Within DFT (r2SCAN), LaFe9Al4 (I4/mcm) is found to have an average La Bader charge of 1.52 e, an average Fe Bader charge of -0.68 e and an average Al Bader charge of 1.15 e. Within DFT (r2SCAN), Mg4Ag (I4/m) is found to have a N(EF) of 0.29 per eV per atom. Within r2SCAN+rVV10, NaTl3In2Cl6 (C2/m) is found to have an average Na Bader charge of 0.88 e, an average Tl Bader charge of 0.71 e, an average In Bader charge of 0.77 e and an average Cl Bader charge of -0.76 e. The neutral Sn vacancy (V_{Sn}) in full-Heusler ScNi2Sn (Sn-rich) was studied in DFT (r2SCAN) (remark: ends as Ni on Sn's site beside a vacancy of Ni), where its formation energy equals 1.69 eV. Within r2SCAN+rVV10, KTl2SrBr5 (Cmc2_1) is found to have a hull distance of 75 meV/atom, a cohesive energy of 3.27 eV per atom, a volumetric mass density of 4.69 g cm⁻³ and a ΔEf with SOC of -1.565 eV per atom. Within r2SCAN+rVV10, C12H12CuN2O8 (P-1) is found to have a local magnetic moment on N of 0.05 μ_B and a local magnetic moment on Cu of 0.69 μ_B. BiRh2O6 (Pnnm) was studied in DFT (r2SCAN), where its formation energy from the elements equals -0.93 eV per atom. Within r2SCAN+U, LiEuUF8 (I-4) is found to have a magnetic moment of 0.73 μB per atom.